Compound, Symmetry, Case, Method, Remark, Cleavage energy [J m⁻²]
BiTeCl, P63mc, "sheet, 3 layers", PBE+D3(BJ), -, 0.4
GaInSeTe, #160, "2D sheet, 3-layer stack", PBE+D3(BJ), -, 0.3
GaS, #187, "2D sheet, 2-layer stack", PBE+D3(BJ), -, 0.3
pyrochroite H2MnO2, -, "2D sheet, 2-layer stack", LDA+U, not the ground state, 0.9
1T-SnSe2, -, "2D sheet, 3-layer stack", PBE+D3(BJ), -, 0.4
tetradymite-type Sb2SeTe2, -, "2D sheet, 2-layer stack", MACE-MPA-0+D3(BJ) (machine-learned potential), -, 0.4
1T-HfS2, P-3m1, "sheet, 1 layer", SevenNet-0+D3(BJ) (machine-learned potential), -, 0.4
MgSn2O3, Cmme, "sheet, 1 layer", PBE+D3(BJ), -, 0.4
NaGeI3, #11, "2D sheet, 1 monolayer", PBE+D3(BJ), -, 0.3
GaTe, #160, "2D sheet, 3-layer stack", PBE+D3(BJ), -, 0.3
beta-ZrNCl, -, "2D sheet, 2-layer stack", DFT-LDA, -, 0.2
Hf2ZrSe6, P-31m, "sheet, 4 layers", PBE+D3(BJ), -, 0.5
InBi2SbTe6, #6, "2D sheet, 1 monolayer", PBE+D3, -, 0.4
BN, #187, "2D sheet, 1 monolayer", DFT-LDA, -, 0.2
In2BiSbTe6, #8, "2D sheet, 1 monolayer", PET-MAD-S 1.6+D3(BJ) (machine-learned potential), -, 0.4
B4N3P, #166, "2D sheet, 3-layer stack", r²SCAN+D3(BJ), -, 0.3
TiHfSe2Te2, #10, "2D sheet, 2-layer stack", PBE+D3(BJ), -, 0.5
Janus PtSSe, P3m1, "sheet, 1 layer", optB88-vdW, -, 0.5
CuSnO2, P4mm, "sheet, 1 layer", PBE+D3(BJ), "doubtful: the k-mesh, or the interpolation on it, may be too coarse", 0.4
ZrHfP2Cl2, #6, "2D sheet, 2-layer stack", PET-OMat-S+D3(BJ) (machine-learned potential), -, 0.4
Bi2Sb2SeSTe4, #8, "2D sheet, 2-layer stack", PBE+D3(BJ), -, 0.5
In2SeS, #164, "2D sheet, 3-layer stack", PBE+D3(BJ), -, 0.3
alpha-PbO, #129, "2D sheet, 1 monolayer", DFT-LDA, -, 0.3
GeBiSbTe4, #160, "2D sheet, 1 monolayer", DFT-LDA, -, 0.4